With r2SCAN+U, we obtain for MgFe2F6 [Pnnm] (temperature: 300) (remark: without scattering by spins) a lattice thermal conductivity in its best direction at 300 K by the Boltzmann equation in r2SCAN+U of 7.03 W/(m K), a mean lattice thermal conductivity with one isotope of each element at 300 K by the Boltzmann equation in r2SCAN+U of 3.74 W/(m K), a lattice thermal conductivity along a at 300 K by the Boltzmann equation in r2SCAN+U of 1.41 W/(m K), a lattice thermal conductivity along b at 300 K by the Boltzmann equation in r2SCAN+U of 2.72 W/(m K) and a lattice thermal conductivity along c at 300 K by the Boltzmann equation in r2SCAN+U of 7.03 W/(m K).